Calculated properties

Sc9Ni5Ge8 (Immm) / Meep, on r2SCAN / extinction ratio of the wire-grid polariser at a wavelength of 365 nm: 28.0 dB / transmittance of the wire-grid polariser at a wavelength of 365 nm: 65 %
TiNbAlC (P6_3mc) / Meep, on r2SCAN / extinction ratio of the wire-grid polariser at a wavelength of 365 nm: 33.4 dB / transmittance of the wire-grid polariser at a wavelength of 365 nm: 64 %